First-principles data

According to LAK, FeSi-type chromium monosilicide has a heat of formation of 0.1 eV/atom. In the lab, CrSi (P213) shows a formation enthalpy of -15 kcal/mol (298 K).
According to r²SCAN+rVV10, I4/mmm TiAl3(001) on P63/mmc PtSb(10-10) has a separation work of 2.59 J/m^2, a shortest interfacial contact distance of 2.45 Å and a CPD of -0.36 eV.